DFT results

Within the RPA on a reaction (on r²SCAN's orbitals), intermetallic Rh₃Ga (I4/mmm, #139) is found to have an energy cost of releasing solid gallium in the random-phase approximation of 1.43 eV per Ga atom.